FeSi4P4 (#1), hole trapped by its own lattice distortion by DFT (r2SCAN) (remark: no self-trapped carrier was found) => trapping energy E_trap 0.00 eV
LaCoAl6 (#123) by DFT (r2SCAN) => ρλ product along the least favorable axis 22.2 ×10⁻¹⁶ Ω m²
Ba8RhPt3 (#166), neutral Ba interstitial, 24-atom cell by hybrid DFT (HSE06) => density of states N(E) averaged over approximately EF ± 0.4 eV 0.625 states/eV per atom
Ba2GaSi3 (#69) by DFT (r2SCAN) => density of states at the Fermi energy 0.45 per eV per atom
Ba2GeN (#14) by DFT (r2SCAN) => formation energy -0.66 eV/atom
Mn3ReO8 (#164) by hybrid DFT (HSE06) => calculated smallest valence-to-conduction band separation at the same k-point 0.96 eV
InGa2P2Sb (#44), (010) slab, 6.2 Å film by r2SCAN+rVV10 => specific surface energy 0.83 J/m2
Pb4SnS2Se3 (R-3m) by SevenNet-0 (machine-learned potential) => bulk modulus K 46 GPa